DFT results

compound & method & unit cell volume [Å³] & number of atoms in the cell & volume per atom [Å³] \\
\hline
T-YTaO$_{4}$ & PBEsol & 290.6 & 24 & 12.11 \\